Formula & Space group & System & Functional & Result & measured \\
\hline
GdCu$_2$Br$_5$ & I4/m & - & r2SCAN+rVV10 & D$_{calc}$ 5.24 g cm⁻³; cohesive energy 3.66 eV/atom & - \\
Na$_4$MnOF$_4$ & R3m & - & r2SCAN+U & enthalpy of formation -2.74 eV/atom & - \\
GaBNP & P3m1 & +2.4% biaxial strain in the (0001) plane & GW (G0W0@PBE) & calculated min. direct gap 1.373 eV & - \\
ordered Cs$_{0.75}$K$_{0.25}$O & Pm & - & r²SCAN & D$_{calc}$ 4.09 g cm⁻³; cohesive energy 2.92 eV/atom & - \\
LiCrS$_2$ & I4$_1$/amd & - & r2SCAN+rVV10 & D$_{calc}$ 3.32 g cm⁻³; energy relative to the most stable decomposition products 126 meV per atom; cohesive energy 4.06 eV/atom & LiCrS2 (ordered NiAs type, P-3m1): density = 3.26 g/cm³ (X-ray density, X-ray diffraction) \\
Li$_3$Al & I4/mmm & - & GGA-PBEsol & atomic volume 16.6 Å³/atom & - \\
NaSrAs & P$\bar{6}$2m & - & r²SCAN & D$_{calc}$ 3.80 g cm⁻³; energy relative to the most stable decomposition products -82 meV per atom; cohesive energy 2.98 eV/atom & - \\
PbFCl-type ZrOS & - & - & HSE06 & calculated min. direct gap 1.548 eV & - \\